Zn₄S₂SeTe (space group C2/m, No. 12) was studied in DFT (r2SCAN), where its unit cell volume equals 303.2 Å³, its number of atoms in the cell equals 16 and its volume per atom equals 18.95 Å³. Within DFT (r2SCAN), Sc₆TaO₁₂ (space group R3̄, No. 148) is found to have a volume of the unit cell (hexagonal axes) of 651.5 Å³ and a number of formula units Z of 3. Within DFT (r2SCAN), cubic double perovskite Ba₂YNbO₆ is found to have a cell volume V (40 atoms) of 605.2 Å³ and a volume per atom of 15.13 Å³. NbWTa₂Te₈ (space group Pmm2, No. 25) was studied in r2SCAN+rVV10, where its unit-cell volume equals 325.2 Å³ and its number of formula units Z equals 1. Sn₃S₄Se₂ (space group R3, No. 146) was studied in rVV10, where its unit cell volume (hexagonal axes, 27 atoms) equals 668.2 Å³ and its volume per atom equals 24.75 Å³. HgSnBi₂ (space group Pm3̄m, No. 221) was studied in DFT (r2SCAN), where its volume of the conventional unit cell (16 atoms) equals 477.0 Å³ and its volume per atom equals 29.81 Å³. TiZr₂NbSi₄ (space group Pmmm, No. 47) was studied in DFT (PBEsol), where its volume of the unit cell (8 atoms) equals 129.0 Å³. AlMo₃N₅ (space group P1̄, No. 2) was studied in DFT (r2SCAN), where its unit cell volume equals 731.5 Å³, its number of formula units Z equals 8 and its volume per atom equals 10.16 Å³. Within DFT (PBEsol), TaNb₃N₄ (space group Cm, No. 8) is found to have a volume of the unit cell of 166.9 Å³ and a number of formula units Z of 2. Within DFT (r2SCAN), Rb₃LiAg₂BiSb (space group Pm, No. 6) is found to have a unit cell volume (8 atoms) of 286.4 Å³. CdSnPAs (space group I212121) was studied in HISS, where its conventional cell volume equals 422.1 Å³, its number of atoms in the cell equals 16 and its volume per atom equals 26.38 Å³. Within MS-PBEl, SrCO₃ (space group R3m, No. 160) is found to have a unit cell volume (hexagonal axes) of 205.6 Å³ and a number of formula units Z of 3. Within MACE-MPA-0 (machine-learned potential), CaAu₂GeS₂Se₂ (space group C2, No. 5) is found to have a conventional cell volume (Z = 2) of 436.9 Å³. ScZr₂Sb (space group I4̄, No. 82) was studied in r2SCAN+rVV10, where its unit-cell volume equals 738.2 Å³, its number of formula units Z equals 8 and its volume per atom equals 23.07 Å³. C20H12F2N4O4 (space group Cc) was studied in rVV10, where its cell volume V equals 1649 Å³ and its number of formula units Z equals 4. Within DFT (r2SCAN), KNiCrF₆ (space group Imma, No. 74) is found to have a unit-cell volume (Z = 4) of 522.4 Å³ and a volume per atom of 14.51 Å³.